First-principles data

compound  symmetry  functional  remark  result
FePb  Cmmm  HSE06 hybrid DFT  -  conventional cell volume (12 atoms) 258.8 Å³
Cd3Zn8SnTe12  P1, #1  HSEsol  -  conventional cell volume (24 atoms) 725.0 Å³; volume per atom 30.21 Å³
MgCd2ZnSe4  R3m, #160  DFT-LDA  doubtful: the cell isn't fully relaxed  conventional cell volume (hexagonal axes, 24 atoms) 615.3 Å³; volume per atom 25.64 Å³
MgMnIr2  R-3m, #166  CHGNet 0.3.0 (machine-learned potential)  -  conventional cell volume (hexagonal axes, 12 atoms) 171.1 Å³
Ag2PtBr8  C2/m  r2SCAN+rVV10  -  conventional cell volume 683.3 Å³; number of formula units Z 2
ScMn4Al8  I4/mmm, #139  r2SCAN meta-GGA  -  conventional cell volume (26 atoms) 389.5 Å³
Ca2MnVO5  Ima2, #46  PBE+U  -  conventional cell volume (36 atoms) 472.3 Å³; volume per atom 13.12 Å³
La(CN2)Cl  P21/m, #11  r2SCAN meta-GGA  -  conventional cell volume (Z = 2) 160.8 Å³